Computed values

Compound	Space group	Functional	Remark	B/G	v_l [km s⁻¹]	Transverse acoustic velocity [km s⁻¹]	Debye velocity [km s⁻¹]	Debye temperature [K]	Minimum lattice thermal conductivity κ_min [W/(m K)]
orthorhombic BaCo2Ga5	Immm	DFT-r2SCAN	metallic, and in good metals electrons carry most of the heat	1.42	4.15	2.50	2.76	310	0.72